formula & space group & method & E_above_hull [meV/atom] & atomisation energy per atom [eV/atom] & density of states at the Fermi level [per eV per atom] & unenhanced Sommerfeld coefficient γ [mJ/(mol K²)] & D_calc [g/cc] \\
\hline
Ni3Rh4Si & I4/mmm & DFT-r2SCAN & 68 & 5.26 & 0.83 & 15.60 & 10.31 \\
Ca2Zn4GaGe3 & P-4m2 & DFT-r2SCAN & 2 & 2.86 & 0.18 & 4.3 & 5.53 \\